compound  space group  method  remark  energy of mixing from In and Al in the I4/mmm structure [meV/atom]
ordered Al0.25In0.75  I4/mmm  DFT (r2SCAN)  doubtful: the cell and its end members may not have kept one structure  142.6
ordered Al0.5In0.5  P4/mmm  PET-MAD-S 1.6 (machine-learned potential)  doubtful: it relaxed to a cell whose proportions differ from the given one's by over 8%  190.7